Crystal; Symmetry; Functional; Conventional cell volume (Z = 6) [Å³]
InMg; Cm, monoclinic; r2SCAN meta-GGA; 280.9